Simulation summary

CdSnSbP (Cc) by HSE06+D3 => magnetic moment per formula unit 0.00 μB
NbRh5 (R-3m) by DFT (PBE) => net magnetic moment 0.00 μB per formula unit
Na2Ni3O5 (P-1) by hybrid DFT (HSE06) => total spin moment per formula unit 0.00 μB
CsAc3Sb2Te2 (R-3m, #166) by r²SCAN+rVV10 => magnetic moment 0.00 μB/formula unit
CsRu2Sb2 (I4/mmm) by r²SCAN+rVV10 => net magnetic moment 0.00 μB per formula unit
PtNi (R-3m, #166) by r²SCAN+rVV10 => total magnetic moment 1.1 μB per formula unit
Mn2Fe3 (C2/m, #12) by DFT (PBEsol) (remark: another spin order may be lower) => net magnetic moment 7.62 μB per formula unit
UPd4Sn (F-43m, #216) by optB88-vdW (remark: another spin order may be lower) => total magnetic moment per formula unit 2.06 μB